r2SCAN gives LiMgPdCd (F-43m) a volume of 16.9 Å³ per atom.